Simulation summary

formula; symmetry; theory; remark; largest atomic moment [μB]; magnetisation [T]; size of the spin polarisation at Fermi level [%]
SnLu3O; Pm-3m; DFT (r2SCAN); the magnetic order is undecided; 0.03; 0.05; 3